Calculated properties

Compound  Space group  System  Method  Remark  Result
BaTiAs2O8  P-3  +4.5% biaxial strain in the (0001) plane  MACE-MPA-0 (machine-learned potential)  -  strain energy 9.824 meV per atom; mean in-plane stress (negative in compression) 2.045 GPa
HfSc3Ta4Ga4  I4mm  -4.5% uniaxial strain along [100]  DFT (PBEsol)  doubtful  strain energy 33.07 meV per atom
Sn5S2SeTe2  R-3m, No. 166  biaxial ε_∥ = +1.6%, (0001) plane  DFT (PBEsol)  -  strain energy 3.207 meV per atom; mean in-plane stress (negative in compression) 1.195 GPa
Fr2CuAgO4  Amm2, No. 38  uniaxially strained by +3% along [100]  DFT (PBEsol)  -  strain energy 7.871 meV per atom; uniaxial stress (+ tensile, − compressive) 3.587 GPa
wurtzite BeO  P63mc  -2% biaxial strain in the (10-10) plane  DFT (r2SCAN)  -  strain energy 9.213 meV per atom; mean in-plane stress (negative in compression) -11.07 GPa
zinc-blende BeTe  -  uniaxially strained by -1.5% along [001]  DFT (PBEsol)  -  strain energy 1.292 meV per atom; uniaxial stress (+ tensile, − compressive) -1.150 GPa
Na2FeC5N6H4O3  Pnnm  -1% biaxial strain in the (001) plane  DFT (PBEsol)  -  strain energy 0.229 meV per atom; mean in-plane stress (negative in compression) -0.229 GPa
MgHgZn2Te4  Amm2, No. 38  ε_biax = +2% in the (010) plane, all other strains zero  DFT (PBEsol)  -  strain energy 7.309 meV per atom; mean in-plane stress (negative in compression) 1.913 GPa
Sc2InAlN4  C2/m  -2.4% uniaxial strain along [100]  DFT (r2SCAN)  -  strain energy 7.936 meV per atom; uniaxial stress (+ tensile, − compressive) -9.368 GPa
LiSi2P3  Imm2, No. 44  sheared by +1.5% between the [001] and [100] axes  SCAN+rVV10  -  strain energy 0.828 meV per atom; shear stress 0.702 GPa
Si2N2O  Cmc21, No. 36  sheared by +1.12% between the [001] and [100] axes  DFT (PBEsol)  -  strain energy 0.278 meV per atom; shear stress 0.644 GPa
TaWIr6  P-6m2, No. 187  biaxial ε_∥ = -2%, (0001) plane  SevenNet-0 (machine-learned potential)  -  strain energy 16.19 meV per atom; mean in-plane stress (negative in compression) -8.925 GPa
In4Te3  Pnnm, No. 58  ε_biax = -4.5% in the (100) plane, all other strains zero  DFT (PBEsol)  -  strain energy 38.42 meV per atom; mean in-plane stress (negative in compression) -4.919 GPa
Ga2Al2BP5  R3m, No. 160  biaxial ε_∥ = +1%, (10-10) plane  DFT (PBEsol)  -  strain energy 2.254 meV per atom; mean in-plane stress (negative in compression) 1.927 GPa
wolframite-type ZnWO4  -  biaxial ε_∥ = -1%, (010) plane  DFT (r2SCAN)  -  strain energy 1.853 meV per atom; mean in-plane stress (negative in compression) -2.724 GPa
MgZnHgO3  P2/m, No. 10  uniaxially strained by -2% along [001]  DFT (PBEsol)  -  strain energy 1.337 meV per atom; uniaxial stress (+ tensile, − compressive) -1.783 GPa
tetragonal SrHfO3  I4/mcm  +1.5% biaxial strain in the (100) plane  PET-OMat-S (machine-learned potential)  -  strain energy 6.200 meV per atom; mean in-plane stress (negative in compression) 4.645 GPa
SnS  P3m1, No. 156  biaxial ε_∥ = -0.75%, (0001) plane  DFT (LDA)  doubtful: it relaxed to a cell whose proportions differ from the given one's by over 8%  strain energy 0.642 meV per atom; mean in-plane stress (negative in compression) -0.583 GPa
Nb5Mo  P4/mmm, No. 123  sheared by +3.6% between the [001] and [110] axes  MACE-MPA-0 (machine-learned potential)  -  strain energy -0.112 meV per atom; shear stress 0.019 GPa
RuPt2AgCu4  R-3m, No. 166  biaxial ε_∥ = +1.5%, (11-20) plane  PET-OMat-S (machine-learned potential)  -  strain energy 5.206 meV per atom; mean in-plane stress (negative in compression) 3.892 GPa
ZrAuIn  F-43m  -2.25% biaxial strain in the (111) plane  DFT (LDA)  -  strain energy 17.80 meV per atom; mean in-plane stress (negative in compression) -5.791 GPa
RbCo3O6  C2/m, No. 12  biaxial ε_∥ = +2%, (010) plane  SevenNet-l3i5 (machine-learned potential)  -  strain energy 3.038 meV per atom; mean in-plane stress (negative in compression) 1.733 GPa
Mo2STe3  P-3m1, No. 164  ε_biax = -3% in the (0001) plane, all other strains zero  BEEF-vdW  -  strain energy 24.49 meV per atom; mean in-plane stress (negative in compression) -5.447 GPa
Tl2VSCl5  I4mm, No. 107  biaxial ε_∥ = +3%, (001) plane  DFT (PBEsol)  -  strain energy 2.670 meV per atom; mean in-plane stress (negative in compression) 0.578 GPa
BeZn4Se3Te2  Imm2, No. 44  uniaxially strained by -1.5% along [010]  r²SCAN+SOC  -  strain energy 1.436 meV per atom; uniaxial stress (+ tensile, − compressive) -1.297 GPa
Ga2Te5  I4/m, No. 87  ε = +2.25% along [100], all other strain components zero  DFT (LDA)  -  strain energy 2.388 meV per atom; uniaxial stress (+ tensile, − compressive) 1.091 GPa
Fe6Cu3PdNi2  P4/mmm, No. 123  ε_biax = -2.25% in the (001) plane, all other strains zero  PET-OMat-S (machine-learned potential)  -  strain energy 12.91 meV per atom; mean in-plane stress (negative in compression) -6.450 GPa
Ba2SrAl2SnO9  P-3m1, No. 164  biaxial ε_∥ = +2.25%, (0001) plane  PET-OMat-S (machine-learned potential)  -  strain energy 11.15 meV per atom; mean in-plane stress (negative in compression) 5.996 GPa
Ti4Cr  I4/m  +1.5% biaxial strain in the (001) plane  CHGNet 0.3.0 (machine-learned potential)  -  strain energy 1.815 meV per atom; mean in-plane stress (negative in compression) 1.250 GPa
wurtzite AlN  P63mc, No. 186  uniaxially strained by -0.5% along [0001]  DFT (r2SCAN)  -  strain energy 0.278 meV per atom; uniaxial stress (+ tensile, − compressive) -1.704 GPa
C18H8N4O2  C2/m  +2% uniaxial strain along [100]  rVV10  -  strain energy 0.143 meV per atom; uniaxial stress (+ tensile, − compressive) 0.202 GPa
TaRh2Al  P4/mmm, No. 123  ε = -3% along [110], all other strain components zero  PET-MAD-S 1.6 (machine-learned potential)  -  strain energy 12.50 meV per atom; uniaxial stress (+ tensile, − compressive) -9.418 GPa